Computed values

| formula | space group | theory | constant-volume heat capacity (Cv, 50 K) [J/(mol K)] | constant-volume heat capacity (Cv, 100 K) [J/(mol K)] | constant-volume heat capacity (Cv, 200 K) [J/(mol K)] | constant-volume heat capacity (Cv, 298 K) [J/(mol K)] | constant-volume heat capacity (Cv, 600 K) [J/(mol K)] | constant-volume heat capacity (Cv, 1000 K) [J/(mol K)] |
|---|---|---|---|---|---|---|---|---|
| tetragonal RbBa<sub>4</sub>Sb<sub>3</sub>O | No. 140 | r2SCAN+rVV10 | 126.9 | 182.7 | 210.6 | 217.8 | 223.2 | 224.1 |
| K6MnTe4 | P63mc | r2SCAN+rVV10 | 151 | 229 | 262 | 268 | 273 | 274 |